Calculated properties

| crystal | space group | case | functional | remark | result | measured |
|---|---|---|---|---|---|---|
| rock-salt LaP | #225 | - | r2SCAN+rVV10 | - | bulk modulus 78 GPa | bulk modulus = 67 GPa |
| C14H14N2O4Zn | P-1 | - | r2SCAN + spin-orbit coupling | - | r2SCAN gap with the coupling 2.50 eV | - |
| Zn₃PtBa | #221 | - | DFT-r2SCAN | - | elastic constant (C11) 193 GPa; elastic constant (C12) 10.5 GPa; elastic constant (C44) 10.0 GPa | - |
| Al₂Ru₃Ti | - | (010)-oriented film, about 13 Å thick ({110} on the underlying cubic axes), with Ga for the outermost Al | DFT-r2SCAN | - | density of states within about 0.2 eV of the Fermi level 0.742 states/eV per atom | - |
| amorphous Ti₀.₅₇Si₀.₂₉Ta₀.₁₄O₂.₀₇ | - | - | r2SCAN+rVV10 | a learned potential made the glass | Cahill-Pohl minimum thermal conductivity at 300 K 0.98 W/(m K); Cahill-Pohl minimum thermal conductivity at high temperature 1.1 W/(m K); longitudinal speed of sound 5.14 km/s; transverse speed of sound 2.90 km/s | - |
| AlZnPdBa | #160 | - | DFT-r2SCAN | - | wavelength (dip in reflectance) 410 nm; reflectance (dip in reflectance) 21 % | - |
| MgMnVP₂O₈F₂ | #1 | - | r2SCAN+U | - | bulk over shear modulus 1.68; longitudinal sound speed 6.53 km/s; transverse sound speed 3.76 km/s; mean sound speed 4.18 km/s; Debye temperature 547 K; minimum lattice thermal conductivity 1.5 W/(m K) | - |
| GaAsO₄ | #109 | at 600 K | DFT-r2SCAN | - | cubic forces at classical thermal displacements percent of harmonic 15; four phonon percent of heat carrying phonons scattering 10; tunnelling percent of conductivity 13 | - |
| Pt₄EuB | #191 | - | DFT-r2SCAN | - | net magnetic moment 1.11 μB/atom | - |
| Hf3ZrC2 | R-3m | - | DFT-r2SCAN | - | lattice constant a 6.586 Å; lattice constant c 15.82 Å; density 10.91 g/cm³; mean distance to the nearest neighbour 2.266 Å | - |
| Pnma LaYO3(001) on P213 FeSi(110) | - | - | r2SCAN+rVV10 | - | work of separation 2.01 J/m²; shortest distance across 1.68 Å; interface dipole -3.58 eV | - |
| NiSr₂Si | #160 | - | r2SCAN+rVV10 | - | layer spacing in the crystal 8.22 Å; shortest contact between layers 4.69 Å | - |
| Al₂Pd₄YCa | #187 | - | DFT-r2SCAN | - | elastic constant (C11) 150 GPa; elastic constant (C12) 85.1 GPa; elastic constant (C13) 53.2 GPa; elastic constant (C33) 98.8 GPa; elastic constant (C44) 34.2 GPa | - |
| IrHF₆ | #12 | - | r2SCAN+rVV10 | - | nearest neighbours (H–F) 1.15 Å; nearest neighbours (Ir–F) 1.86 Å | - |
| ZnSrPoO | #186 | - | DFT-r2SCAN | - | mean electron effective mass 0.14 m_e | - |
| PdTi₃O | #140 | - | DFT-r2SCAN | - | formation energy -1.41 eV/atom | - |
| GaNbPd₂ | #123 | - | DFT-r2SCAN | - | formation energy -0.46 eV/atom | - |
| AuCuLaSi₂ | #119 | - | DFT-r2SCAN | - | mean Bader charge (La) 1.55 e; mean Bader charge (Cu) -0.09 e; mean Bader charge (Au) -1.10 e; mean Bader charge (Si) -0.18 e | - |
| L10 NiCu | P4/mmm | - | DFT-r2SCAN | - | formation energy 0.08 eV/atom | - |
| TiAs₂O₇ | #15 | self-trapped electron polaron | DFT-r2SCAN | - | trapping energy 0.45 eV; level below conduction band 1.19 eV; distortion energy 0.74 eV; hopping barrier 0.20 eV | - |
| AlPdNb | #107 | - | DFT-r2SCAN | - | states at the Fermi level per eV per atom of its element (Nb 4d) 0.48; states at the Fermi level per eV per atom of its element (Pd 4d) 0.24; states at the Fermi level per eV per atom of its element (Al 3p) 0.12 | - |
| ScO | P63/mmc | - | MS-B86bl | doubtful | mean Fermi velocity 3.693 10⁵ m/s | - |
| PtCo | #38 | - | EAM (force field) | - | lowest optical phonon at the zone centre (negative if imaginary) 93.55 cm⁻¹ | - |
| IrAlFeO₆ | #163 | - | r2SCAN+U | - | nearest neighbours (Al–O) 1.89 Å; nearest neighbours (Ir–O) 1.92 Å; nearest neighbours (Fe–O) 2.04 Å | - |